First-principles data

NaCaCoH6 (space group F-43m)
functional: MACE-MPA-0 (machine-learned potential)
bulk modulus: 60 GPa

Sr3SiO (space group Pnma)
functional: r²SCAN+rVV10
bulk modulus: 52 GPa

B2 YMg (space group Pm-3m)
functional: RPBE
bulk modulus: 40 GPa
experiment: bulk modulus 42 GPa (Voigt average from measured stiffnesses)

KTh2(PO4)3 (space group C2/c)
functional: r2SCAN meta-GGA
bulk modulus: 93 GPa

Nb2BP (space group P6_3/mmc)
functional: r2SCAN meta-GGA
bulk modulus: 213 GPa

AcHg2In (space group Fm-3m)
functional: r²SCAN+rVV10
bulk modulus: 60 GPa

LaHfTiIr2 (space group I-4m2)
functional: r2SCAN meta-GGA
bulk modulus: 139 GPa

AlB2P2Sb (space group P3m1)
functional: r2SCAN meta-GGA
bulk modulus: 108 GPa

Ta5NbMo4 (space group P4/mmm)
functional: r2SCAN meta-GGA
bulk modulus: 225 GPa

TiMoInC (space group P6_3mc)
functional: r2SCAN meta-GGA
bulk modulus: 163 GPa

Sc3Pd2 (space group P4/mmm)
functional: r2SCAN meta-GGA
bulk modulus: 96 GPa

Y2Co2NiB6 (space group Cmmm)
functional: r2SCAN meta-GGA
bulk modulus: 206 GPa

CaNi4O6 (space group Cmcm)
functional: r2SCAN meta-GGA
bulk modulus: 182 GPa

Sc16IrZnGa6Al8 (space group Fm-3m)
functional: GGA-PBEsol
bulk modulus: 85 GPa

Sr2Ga2Al (space group C2/m)
functional: r2SCAN meta-GGA
bulk modulus: 39 GPa

BaRuSi (space group P4/nmm)
functional: r2SCAN meta-GGA
bulk modulus: 25 GPa

Mn6SiB2 (space group Immm)
functional: r2SCAN meta-GGA
bulk modulus: 146 GPa

Cu3GaCr8Se16 (space group R3m)
functional: r2SCAN meta-GGA
bulk modulus: 80 GPa

CuAgAl (space group I4mm)
functional: r2SCAN meta-GGA
bulk modulus: 127 GPa

LiCrS2 (space group C2/m)
functional: PET-OMat-S (machine-learned potential)
bulk modulus: 60 GPa

Zn3ScGaO6 (space group R3m)
functional: r2SCAN meta-GGA
bulk modulus: 171 GPa

Cs4VCl6 (space group R-3c)
functional: r²SCAN+rVV10
bulk modulus: 18 GPa

Y3Sc2Ge3 (space group P63/mcm)
functional: r2SCAN meta-GGA
bulk modulus: 80 GPa

Sr4MgTe5 (space group I4/mmm)
functional: MACE-MPA-0 (machine-learned potential)
bulk modulus: 36 GPa